Computed values

- SnIn4GeSe8 (space group R3m, rhombohedral): r²SCAN+rVV10 (remark: metallic, and in good metals electrons carry most of the heat) compressional wave velocity 3.15 km/s, transverse speed of sound 0.93 km/s, average speed of sound 1.06 km/s, TD 105 K, minimal lattice thermal conductivity (k_min) 0.31 W m⁻¹ K⁻¹